Calculated properties

HSE06+D3(BJ) predicts that aluminium monoselenide (C2/m) (remark: doubtful: it includes the strain energy of another functional's geometry) has a ΔE relative to R3m of 65.69 meV atom⁻¹.